DFT results

| Crystal | Space group | Theory | Magnetic moment [μ_B/atom] | lab value |
|---|---|---|---|---|
| I₂Ni | Pnma | r2SCAN+rVV10 | 0.00 | - |
| MnP-type PRu | - | DFT-PBE | 0.00 | - |
| MnSe | P4/nmm | DFT-r2SCAN | 0.00 | - |
| AgNO₃ | R3c | DFT-r2SCAN | 0.00 | - |
| 3R-NbS2 | R3m | r2SCAN+rVV10 | 0.00 | - |
| BCo₃ | Pnma | DFT-r2SCAN | 1.06 | saturation moment per atom = 0.84 μB (Fe3C type, bulk magnetic measurements) |
| CaIrZn₂ | Cmcm | DFT-r2SCAN | 0.00 | - |
| rock-salt SrO | Fm-3m | DFT-r2SCAN | 0.00 | - |
| NaLaTe2 | P-3m1 | DFT-r2SCAN | 0.00 | - |
| BH₅Mg | Pbcm | DFT-r2SCAN | 0.00 | - |
| ORhZr₃ | Cmcm | DFT-PBEsol | 0.00 | - |
| Mn4Ni7Ga4 | P-43m | DFT-r2SCAN | 1.23 | - |
| C₆O₁₈Pb₅Sn | Cm | DFT-r2SCAN | 0.00 | - |
| AlCNb₂ MAX phase | P6₃/mmc | DFT-r2SCAN | 0.00 | - |
| PPtSc | P6₃mc | DFT-PBE | 0.00 | - |
| NaO₉OsSr₂Tc₂ | P3̄ | DFT-r2SCAN | 0.00 | - |